formula	space group	functional	maximum ρλ over the transport axes [×10⁻¹⁶ Ω m²]
TaIrZn2	Pmmn	r²SCAN	25.2